Simulation summary

Crystal  Symmetry  Theory  Unit cell volume [Å³]  Number of atoms in the cell
ordered TiAuCuIn0.5Al0.5  P-4m2  r2SCAN meta-GGA  126.4  8